DFT results

| formula | space group | system | theory | result |
|---|---|---|---|---|
| Ga7BN8 | Cm, no. 8 | neutral B vacancy, B-rich | DFT-r2SCAN | formation energy of the unrelaxed defect 9.10 eV; Δμ_tot 3 μB |
| Rb3FeS3 | P21/c | - | DFT-HSE06 | theoretical min. direct gap 2.89 eV |
| Ba4GdCo3O12 | Cm, no. 8 | - | r2SCAN+U | electron effective mass for density of states calculations 4.0 m_e; N_C (300 K) 2e+20 cm⁻³; energy offset of the next same-spin conduction band 0.12 eV; E_CBM(opposite spin) − E_CBM 0.65 eV; m_h 4.6 m_e; m*_DOS,h 5.5 m_e |
| Sc3Al3PNO6 | Cm, no. 8 | - | DFT-r2SCAN | direction-averaged optical dielectric constant 5.175; static refractive index n(0) averaged over directions 2.275 |
| HfSnPtSe6 | Cm, no. 8 | 2D slab, 1 layer | MACE-MPA-0+D3(BJ) (machine-learned potential) | cleavage energy E_cl 0.49 J m-2 |
| SrCaRh4Sn4 | Cmmm, no. 65 | +3% uniaxial strain along [001] | DFT-PBEsol | frequency of the lowest Γ-point optical mode (negative values denote imaginary frequencies) 51.98 cm⁻¹ |
| Y2SeS2 | C2/c, no. 15 | - | DFT-r2SCAN | static dielectric constant κ 15.1 |
| AcZr2F11 | Ibam, no. 72 | - | DFT-r2SCAN | energy above the convex hull 11 meV/atom; atomisation energy per atom 5.94 eV/atom; crystallographic density D_x 4.45 g/cc; formation energy with SOC -4.184 eV/atom |